First-principles data

Within r2SCAN+D3(BJ)+SOC, LiPtF6 (R-3) is found to have a ΔH_f of -1.78 eV atom⁻¹.